Simulation summary

formula, symmetry, theory, result
ZnHg2SSe2, Cmc2_1, rev-vdW-DF2, calculated band gap 0.00 eV
C6H16Br6N4O4Re, P-1, r2SCAN+rVV10, site moments (Re) 1.98 μB
BaNiIrCu, R3m, r²SCAN, states at the Fermi level per eV per atom of its element (Ba 5d) 0.085; states at the Fermi level per eV per atom of its element (Ni 3d) 0.49; states at the Fermi level per eV per atom of its element (Ir 5d) 0.68; states at the Fermi level per eV per atom of its element (Cu 3d) 0.20
MgCd2TeO6, P21/c, r²SCAN, field gradient Vzz (Te) 1.20 ×10²¹ V/m²; field gradient's asymmetry (Te) 0.35